- Zr6NiBi2 (P-62m): DFT (r2SCAN) electrons per atom (filled shells, Zr 4d) 3.1, band centre from the Fermi level (filled shells, Zr 4d) -1.61 eV, electrons per atom (filled shells, Ni 3d) 8.7, band centre from the Fermi level (filled shells, Ni 3d) -2.52 eV, electrons per atom (filled shells, Bi 6s) 1.6, band centre from the Fermi level (filled shells, Bi 6s) -11.76 eV
- (NH4)3Ga2(PO4)3 (C2/c): DFT (r2SCAN) electrons per atom (filled shells, Ga 4p) 0.8, band centre from the valence band top (filled shells, Ga 4p) -4.97 eV, electrons per atom (filled shells, P 3p) 1.1, band centre from the valence band top (filled shells, P 3p) -4.81 eV, electrons per atom (filled shells, O 2p) 5.0, band centre from the valence band top (filled shells, O 2p) -2.57 eV
- Sn3TeSe6 (P2_1/m): r²SCAN+rVV10 electrons per atom (filled shells, Se 4p) 4.4, band centre from the Fermi level (filled shells, Se 4p) -2.85 eV
- HfIr7 (Fm-3m): DFT (r2SCAN) electrons per atom (filled shells, Hf 5d) 3.1, band centre from the Fermi level (filled shells, Hf 5d) -4.01 eV, electrons per atom (filled shells, Ir 5d) 7.9, band centre from the Fermi level (filled shells, Ir 5d) -3.67 eV
- Ba2PdPtO6 (P-3m1): DFT (r2SCAN) electrons per atom (filled shells, O 2p) 5.0, band centre from the valence band top (filled shells, O 2p) -3.09 eV
- V12CrGa3 (Pmmm): DFT (r2SCAN) electrons per atom (filled shells, Ga 4p) 2.7, band centre from the Fermi level (filled shells, Ga 4p) -2.90 eV
- Ag2As2O7 (C2/m): DFT (r2SCAN) electrons per atom (filled shells, O 2p) 5.0, band centre from the valence band top (filled shells, O 2p) -3.29 eV
- perovskite CsCaH3: DFT (r2SCAN) electrons per atom (filled shells, Cs 5p) 6.0, band centre from the valence band top (filled shells, Cs 5p) -7.20 eV, electrons per atom (filled shells, H 1s) 1.6, band centre from the valence band top (filled shells, H 1s) -0.59 eV
- FePO4 (Pbca): r²SCAN+U electrons per atom (filled shells, Fe 3d) 5.7, band centre from the valence band top (filled shells, Fe 3d) -5.26 eV, electrons per atom (filled shells, P 3p) 1.0, band centre from the valence band top (filled shells, P 3p) -5.00 eV, electrons per atom (filled shells, O 2p) 5.1, band centre from the valence band top (filled shells, O 2p) -2.77 eV
- C15H13MnNO5 (P-1): r²SCAN+rVV10 electrons per atom (filled shells, C 2p) 2.5, band centre from the valence band top (filled shells, C 2p) -6.31 eV, electrons per atom (filled shells, O 2p) 4.7, band centre from the valence band top (filled shells, O 2p) -4.83 eV
- MgCrF6 (R-3): r²SCAN+U electrons per atom (filled shells, Cr 3d) 3.6, band centre from the valence band top (filled shells, Cr 3d) -3.32 eV, electrons per atom (filled shells, F 2p) 5.6, band centre from the valence band top (filled shells, F 2p) -3.04 eV
- MgNi3As2 (C2/m): DFT (r2SCAN) electrons per atom (filled shells, Ni 3d) 8.9, band centre from the Fermi level (filled shells, Ni 3d) -2.14 eV, electrons per atom (filled shells, As 4s) 1.7, band centre from the Fermi level (filled shells, As 4s) -12.29 eV, electrons per atom (filled shells, As 4p) 4.0, band centre from the Fermi level (filled shells, As 4p) -4.82 eV